DFT results

When NaCaYCl6 (R3) is calculated with r2SCAN+rVV10, the E_form is -2.59 eV/atom.
We ran SCAN on tetragonal YScIn2N4 (#99) (remark: doubtful: it includes the strain energy of another functional's geometry) and found that its E_form is -0.96 eV/atom.